Computed values

TiAl3-type InPd₃ [I4/mmm, tetragonal], point defect Fe_Pd (site 2 of 2), substitution level 1/24 by r2SCAN (remark: doubtful) => energy of substitution 0.9 eV
tetragonal zirconia, point defect Sn_Zr, substitution level 1/16 by HSE06 (remark: doubtful: it includes the strain energy of another functional's geometry) => energy of substitution 6.2 eV
Al₂BeSiN₄ [I4̄2m, tetragonal], point defect Cd_Al, substitution level 1/16 by PBEsol => energy of substitution 6.2 eV
Sc8P3S4 [C2/m], As substituting for P (site 2 of 2), 1 in 6 by HSE06 (remark: doubtful: it includes the strain energy of another functional's geometry) => energy of substitution 0.4 eV
Mg-Hf-Ir compound MgHfIr₂ [P4/mmm, tetragonal], point defect Cd_Mg, substitution level 1/8 by PBEsol => energy of substitution 1.0 eV
Cr3Si-type PtMo₃, vanadium on the Mo site, substitution level 1/24 by PBEsol => energy of substitution -0.4 eV
hafnium cobalt silicide HfCoSi [Pnma, orthorhombic], point defect Au_Co, substitution level 1/8 by r2SCAN => energy of substitution 0.8 eV
calcium scandium selenide CaScSe₂ [P4/mmm, tetragonal], point defect Na_Ca, substitution level 1/8 by HSE06 (remark: doubtful: it includes the strain energy of another functional's geometry) => energy of substitution 0.7 eV
Ag4InBi [F-43m], Pb substituting for In, 1 in 4 by PET-MAD-S 1.6 (machine-learned potential) => energy of substitution -0.1 eV
Ca2SnO4 [Pbam], Cd substituting for Sn, 1 in 4 by r2SCAN => energy of substitution 5.2 eV
La4SbAs2Te [P2/m], Se substituting for Te, 1 in 4 by HSE06 => energy of substitution -0.6 eV
yttrium iridium silicide Y₂IrSi₂ [C2/m, monoclinic], point defect Rh_Ir, substitution level 1/6 by r2SCAN => energy of substitution 0.0 eV
Ti-Ru-Au compound Ti₂RuAu [P4/mmm, tetragonal], point defect Ta_Ti, substitution level 1/16 by r2SCAN => energy of substitution 0.6 eV
alpha-sodium hexafluoroaluminate, point defect Pb_Al, substitution level 1/4 by WC (remark: doubtful: it includes the strain energy of another functional's geometry) => energy of substitution 7.6 eV
Mg-La-Y compound Mg₉LaY₂ [R3̄m, rhombohedral], point defect Ba_La, substitution level 1/4 by mBEEF (remark: doubtful: it includes the strain energy of another functional's geometry) => energy of substitution 0.1 eV
BiSrNO₅ [P1, triclinic], point defect As_Bi, substitution level 1/4 by HSE06 => energy of substitution 0.2 eV
La-Ru-In compound La₉Ru₄In₅ [I4/mmm, tetragonal], point defect Zn_In (8-fold site), substitution level 1/10 by r2SCAN+SOC (remark: doubtful: it includes the strain energy of another functional's geometry) => energy of substitution 1.0 eV
gallium aluminum nitride Ga₃Al₄N₇ [Cm, monoclinic], point defect Fe_Ga (site 3 of 3), substitution level 1/6 by r2SCAN => energy of substitution 1.6 eV
Au3Cu [C2/m], Pt substituting for Au (site 2 of 3), 1 in 24 by PBEsol => energy of substitution -0.2 eV
NbCoGe [F-43m], Zr substituting for Nb, 1 in 8 by LDA (remark: doubtful: it includes the strain energy of another functional's geometry) => energy of substitution 0.0 eV
La-Pt compound La₃Pt₄ [R3̄, rhombohedral], point defect Y_La, substitution level 1/12 by HSE06 (remark: doubtful: it includes the strain energy of another functional's geometry) => energy of substitution -0.1 eV
3R beta-CuCNS, point defect Se_S, substitution level 1/8 by PET-MAD-S 1.6 (machine-learned potential) => energy of substitution 0.6 eV
Ti-W-Cu-Al compound Ti₂WCuAl₈ [Amm2, orthorhombic], point defect Ga_Al (next to 8 Al, 1 Cu, 2 Ti and 1 W), substitution level 1/24 by r2SCAN => energy of substitution 0.1 eV